At the GFN1-xTB (tight binding) level, diamond (carbon) (under biaxial strain of +1.6% in the (001) plane, other dimensions fixed) shows a strain energy of 11.43 meV per atom and an average in-plane stress (σ_xx + σ_yy)/2 (tensile > 0) of 19.93 GPa.